Simulation summary

r²SCAN gives MnSb2S4 (space group Pnma, orthorhombic) (at 300 K) a median mean free path of heat-carrying phonons of 16 nm, a median v_g (heat carriers) of 1.8 km s⁻¹ and a median lifetime of the phonons responsible for heat conduction of 9.7 ps. r2SCAN with spin–orbit coupling predicts that holes in MgGaAlS4 (space group I-4) has a Seebeck coefficient (1e+18 cm⁻³ doping, 600 K) of 843 μV K⁻¹, a Seebeck coefficient (1e+19 cm⁻³ doping, 600 K) of 645 μV K⁻¹, a Seebeck coefficient (1e+20 cm⁻³ doping, 600 K) of 446 μV K⁻¹ and a Seebeck coefficient (1e+21 cm⁻³ doping, 600 K) of 247 μV K⁻¹. PBEsol gives InGaN2 (space group R-3m) (-0.8% biaxial strain in the (10-10) plane) a wavenumber of the lowest-lying optical phonon at the Brillouin zone centre (negative if imaginary) of 112.4 cm^-1. HSE06 gives rhombohedral BiAgSe2 (space group R-3m, rhombohedral) a HSE06 Fermi surface complexity factor for electrons of 1.3, a HSE06 electron effective mass along the lightest direction of 0.19 m_0, a HSE06 electron effective mass along the heaviest direction of 0.94 m_0, a minimum vertical separation between the two lowest conduction bands near the CBM (HSE06) of 1.5 eV, an assured N_v*K* for electrons (HSE06) of 1.2 and an assured electron density-of-states effective mass (HSE06) of 0.30 m_0. r²SCAN predicts that Dy2O3 (space group R-3c, rhombohedral) has a mass per unit volume of 8.54 g/cm^3 and a signed distance to the hull of all other phases (positive above) of 50 meV/atom. When Dy2O3 (Ia-3) is measured, the density is 8300 kg/m³, or 8.3 g/cm³. r²SCAN gives IrRh3Sr2As4 (space group P-4m2, tetragonal) a bulk modulus K of 121 GPa. r2SCAN+U predicts that TaTiFeO6 (space group P4_2nm, tetragonal) has a 1D u_rms(Fe) at 298 K of 0.067 Å, a 1D u_rms(Ti) at 298 K of 0.079 Å, a 1D u_rms(Ta) at 298 K of 0.069 Å and a 1D u_rms(O) at 298 K of 0.071 Å. r2SCAN+rVV10 predicts that TmDy2Na3Te6 (space group C2/m, monoclinic) has a hole effective mass along [010] of 0.36 m_0, an a-axis hole mass m_h,a of 0.36 m_0 and an effective hole mass along the ab-plane normal of 2.5 m_0. r2SCAN+rVV10 predicts that ordered Ba0.5Sr0.5LaSe2 (space group P2/m, monoclinic) has a CIE L* of 37, a color coordinate a* of 12, a CIELAB yellow-blue coordinate b* of -1 and a CIELAB chroma C* of 12. r2SCAN+rVV10 shifted to the HSE06 gap gives RuNaCl6 (space group R-3m, rhombohedral) a refractive index n (λ → ∞) of 2.20, an ε_inf of 4.85, an index of refraction at 589 nm of 2.88, a double refraction at long wavelengths of 0.022, a birefringence value (Δn) at λ = 589 nm of 0.129 and a direct absorption onset at α = 1 μm⁻¹ of 2.02 eV. r²SCAN predicts that Hf3P2 (space group Pnma, orthorhombic) has an elastic constant C44 of 110 GPa, an elastic constant C55 of 88.5 GPa and an elastic constant C66 of 107 GPa. r²SCAN gives the 121Sb Mössbauer resonance in MnSb2O6 (space group C2/m, monoclinic) a ⟨δ⟩ relative to InSb of 6.55 mm/s. PET-OMat-S (machine-learned potential) predicts that Pd2Cd5Cu (space group Cmmm) (on the lattice of Pd2Cd5Au) (remark: doubtful: it relaxed to a cell whose proportions differ from the given one's by over 8%) has a wavenumber of the lowest-lying optical phonon at the Brillouin zone centre (negative if imaginary) of 15.18 cm^-1. r2SCAN+rVV10 gives ordered La3IrTe0.5Se1.5 (space group C2/m, monoclinic) a modulus of rigidity (G) of 31.6 GPa, a Young's modulus (Y) of 81.9 GPa, a Poisson ratio (ν) of 0.30, a mass per unit volume of 7.55 g/cm^3, a K of 66.7 GPa and a universal anisotropy index A^U of 0.47. r2SCAN with spin–orbit coupling predicts that FeZr3N (space group Cmcm, orthorhombic) has a magnetocrystalline anisotropy coefficient of 0.52 MJ/m³ and a magnetic anisotropy ΔE of 0.26 meV per magnetic atom. r²SCAN predicts that perovskite FeSrO3 has a polarised reflectance contrast ΔR at 555 nm of 0 points. r²SCAN predicts that Mg7La2 (space group R-3m, rhombohedral) has a Bader volume averaged over La sites of 31.6 Å³ and a Bader volume averaged over Mg sites of 25.0 Å³. r²SCAN gives Ba4Al3Si (space group Pmm2) a mean net atomic charge of Ba from Bader analysis of 1.11 e, a mean net atomic charge of Al from Bader analysis of -0.79 e and a mean net atomic charge of Si from Bader analysis of -2.06 e. r2SCAN+U shifted to the HSE06 gap gives UTlNa2Cl6 (space group R3, rhombohedral) a direct absorption onset at α = 1 μm⁻¹ of 3.24 eV, a computed absorption edge offset above E_g of 0.11 eV, a direct absorption onset at α = 10 μm⁻¹ of 3.59 eV, a linear absorption coefficient (direct transitions, 589 nm) of 0.00 per μm and an ideal PCE at 0.5 μm absorber thickness (direct transitions only) of 2.5 %. r²SCAN predicts that GaPd6Sc2 (space group R-3m, rhombohedral) has an unscreened Drude plasma energy of 4.55 eV, a smallest eigenvalue of the unscreened plasma frequency tensor of 3.51 eV, a lowest plasmon energy of 8.67 eV, an opaque-surface solar absorptance α_sol of 40 %, a daylight transmission at 10 nm thickness of 18 % and a spectral width of the indefinite-permittivity range of 0.00 eV. r²SCAN gives Hg2TeO5 (space group Pna2_1, orthorhombic) a principal EFG component V_zz at the Te site of 15.4 ×10²¹ V/m² and a quadrupole asymmetry parameter for tellurium of 0.36. r2SCAN with spin–orbit coupling predicts that GaMgLa (space group P-62m, hexagonal) (remark: The undoped crystal's own electrons and holes change the coefficient by 10 μV/K or more up to 10²⁰ per cm³ at 300 K, up to 10²¹ at 600 K and up to 10²¹ at 900 K, and the second set's often at heavier doping and lower temperature too. Those values, of which some even have their sign reversed, hang on the overlap, and on giving electrons and holes the same relaxation time. r2SCAN can close a real gap. HSE06 gives these bands no gap) has an intrinsic Seebeck coefficient along the a axis at 300 K of 0 μV K⁻¹, an intrinsic Seebeck coefficient along the a axis at 600 K of -5 μV K⁻¹, an intrinsic Seebeck coefficient along the a axis at 900 K of -13 μV K⁻¹, a thermopower S (undoped, c direction, 300 K) of -48 μV K⁻¹, a thermopower S (undoped, c direction, 600 K) of -32 μV K⁻¹ and a thermopower S (undoped, c direction, 900 K) of -5 μV K⁻¹. r2SCAN shifted to the HSE06 gap gives Li2AgPtF8 (space group Cmmm) a refractive index along the a axis at 589 nm of 2.12, an index of refraction for b-polarized light (589 nm) of 1.61 and a refractive index at 589 nm for light polarized along c of 1.83. r2SCAN+rVV10 gives Ag(001) on HfSi(210) (FeB structure) a work of separation W_sep of 2.13 J/m2, a work of adhesion (lesser of the work of separation and twice the metal surface energy) of 2.13 J/m2, a contact angle of 50 deg and an interfacial separation of 1.88 Å. r²SCAN gives neutral V_Al in AlTi2N (space group R3m, rhombohedral) (Al-rich) a formation energy before geometry optimization of 3.27 eV. r²SCAN predicts that Hf2Se3 (space group C2/m) has a mean net atomic charge of Hf from Bader analysis of 1.85 e and a mean net atomic charge of Se from Bader analysis of -1.24 e. PBEsol with spin–orbit coupling predicts that La3Te2S (space group P-3m1, trigonal) has an electron-phonon coupling strength of 0.37, a proportion of the total e-ph coupling strength λ carried by the three lowest-lying branches of 29 %, a superconducting T_c of 0.11 K, an anisotropic T_c of 0.14 K, a superconducting transition temperature from the McMillan formula of 0.13 K and a T_c^AD of 0.13 K. PBEsol gives a neutral B interstitial in BaBAsO5 (space group P3121) (24-atom cell) a net μ_spin per cell of 1 μ_B and a largest atomic spin magnetic moment of 0.148 μ_B. HSE06 with spin–orbit coupling predicts that LiGaSi (space group F-43m) has an intrinsic Seebeck coefficient at 300 K of 178 μV K⁻¹, an intrinsic Seebeck coefficient at 600 K of 128 μV K⁻¹ and an intrinsic Seebeck coefficient at 900 K of 104 μV K⁻¹. r2SCAN with spin–orbit coupling predicts that HoTlS2 (space group R-3m, rhombohedral) has a carrier concentration n = p in the undoped material at 900 K of 4.8e+15 cm⁻³. r2SCAN+rVV10 gives HfAg2RbCsTe4 (space group P2, monoclinic) a Cs 5p PDOS per atom integrated over occupied states of 6.0, a centre of gravity of the occupied Cs 5p states with respect to the top of the valence band of -8.64 eV, a Rb 4p PDOS per atom integrated over occupied states of 6.0, a centre of gravity of the occupied Rb 4p states with respect to the top of the valence band of -11.57 eV, an Ag 4d PDOS per atom integrated over occupied states of 9.9 and a centre of gravity of the occupied Ag 4d states with respect to the top of the valence band of -3.98 eV. r2SCAN+rVV10 gives HfBaS3 (space group R-3, rhombohedral) a nearest-neighbour bond length d(Hf–S) of 2.53 Å and a nearest-neighbour bond length d(Ba–S) of 3.08 Å.